MoBO₄ (I4₁/amd)
functional: r2SCAN
calculated Eg^dir: 0.99 eV